Calculated properties

Sr3YFe2O9 (P-3m1, #164) was studied in r2SCAN+U, where its magnetic moment per atom equals 0.47 μ_B/atom. Within r2SCAN meta-GGA, Yb-124 (Ba2YbCu4O8) is found to have a magnetic moment per atom of 0.00 μ_B/atom. MnFeAl (I4mm) was studied in r2SCAN meta-GGA, where its magnetic moment per atom equals 1.93 μ_B/atom. Within r2SCAN meta-GGA, NbCr2Pt8 (Immm) is found to have a magnetic moment per atom of 0.00 μ_B/atom. antiperovskite Ca3SnO (Pm-3m) was studied in HSE06 hybrid DFT, where its magnetic moment per atom equals 0.00 μ_B/atom. Ca4TiO5 (I-4) was studied in r2SCAN+U, where its magnetic moment per atom equals 0.00 μ_B/atom. TiAl3-type TaPd3 was studied in DFT (PBEsol), where its magnetic moment per atom equals 0.00 μ_B/atom. Within r2SCAN meta-GGA, Ba10SrCa6 (C2/m) is found to have a magnetic moment per atom of 0.00 μ_B/atom. V2GaO6 (C2/m, #12) was studied in WC, where its magnetic moment per atom equals 0.11 μ_B/atom. Within r2SCAN meta-GGA, Cu6TaO8 (I422, #97) is found to have a magnetic moment per atom of 0.00 μ_B/atom. Within r2SCAN meta-GGA, La8Ir24Al15Ge (Cmm2, #35) is found to have a magnetic moment per atom of 0.00 μ_B/atom. Within r2SCAN meta-GGA, Sr2IrO4 (I4/mmm) is found to have a magnetic moment per atom of 0.13 μ_B/atom. Experimentally, Sr2IrO4 (I41/acd) has a saturation moment per atom of 0.0071 μB (polycrystal, 5 K, weak ferromagnet, value at 70 kOe, magnetometry). Within optB86b-vdW, TiTl2 (P-3m1, #164) (remark: the magnetic order is undecided) is found to have a magnetic moment per atom of 0.29 μ_B/atom. Mn5SSe3Te (R3m, #160) (cell parameters taken from Zn5SSe3Te) was studied in DFT (PBEsol), where its magnetic moment per atom equals 2.25 μ_B/atom. Within r2SCAN+rVV10, kaolinite Al2Si2O5(OH)4 is found to have a magnetic moment per atom of 0.00 μ_B/atom. Na2Mg3W5N10 (R3m, #160) was studied in r2SCAN meta-GGA, where its magnetic moment per atom equals 0.00 μ_B/atom. scandium borate (C2/c, #15) was studied in r2SCAN meta-GGA, where its magnetic moment per atom equals 0.00 μ_B/atom. Within HSE06 hybrid DFT, Li15CuAl16O32 (P2, #3) is found to have a magnetic moment per atom of 0.00 μ_B/atom. Within r2SCAN meta-GGA, ScMn2Al10 (Cmcm) is found to have a magnetic moment per atom of 0.00 μ_B/atom. Within r2SCAN meta-GGA, Zr5NiSb3 (P6_3/mcm, #193) is found to have a magnetic moment per atom of 0.00 μ_B/atom. Within r2SCAN meta-GGA, CoAuZn6 (P4/mmm, #123) is found to have a magnetic moment per atom of 0.00 μ_B/atom. TlSrNpBr6 (P-31c) was studied in r2SCAN+U, where its magnetic moment per atom equals 0.44 μ_B/atom. CsRbAg2PdTe3 (Pbcm, #57) was studied in r2SCAN+rVV10, where its magnetic moment per atom equals 0.00 μ_B/atom. Within MS-B86bl, W3Cr3C2N4 (P3m1, #156) (cell parameters taken from Nb3Cr3C2N4) is found to have a magnetic moment per atom of 0.57 μ_B/atom.